## LiCu3Ru2O6 in C2/m
r2SCAN results
maximum spin moment within an atomic sphere: 1.13 μ_B

## CaBi2MnO6 in R3
r2SCAN+U results
maximum spin moment within an atomic sphere: 2.63 μ_B

## Cu2FeAl in P4/mmm
r2SCAN results
maximum spin moment within an atomic sphere: 2.47 μ_B

## Fe3(PO4)2·4H2O in P21/c
r2SCAN+U results
maximum spin moment within an atomic sphere: 3.47 μ_B
average spin splitting within 1 eV below the valence band maximum: 0.002 eV
average spin splitting in the lowest 1 eV of unoccupied states: 0.008 eV
energy of the lowest competing magnetic order relative to the lowest altermagnetic order: 0.9 meV per magnetic atom
expt.: ordered moment 4.6 μB (for Fe, neutron diffraction)

## KOsCl6 in C2/c
r2SCAN+rVV10 results
maximum spin moment within an atomic sphere: 1.62 μ_B
energy of the lowest competing magnetic order relative to the lowest altermagnetic order: -11 meV per magnetic atom

## CoRuZnSn in F-43m
r2SCAN results
maximum spin moment within an atomic sphere: 1.21 μ_B

## Na6PdF8 in Fm-3m
r2SCAN results
maximum spin moment within an atomic sphere: 1.39 μ_B

## Na2TlGdO4 in Fmmm
r2SCAN results
maximum spin moment within an atomic sphere: 6.83 μ_B

## BaCrC in P4/nmm
r2SCAN+rVV10 results
maximum spin moment within an atomic sphere: 1.90 μ_B

## Rh2FeGa in P4/mmm
r2SCAN results
maximum spin moment within an atomic sphere: 3.40 μ_B

## Tl2MnGeCl6 in R-3
r2SCAN+U+rVV10 results
maximum spin moment within an atomic sphere: 4.44 μ_B

## CrVS3 in R-3
r2SCAN results
maximum spin moment within an atomic sphere: 2.67 μ_B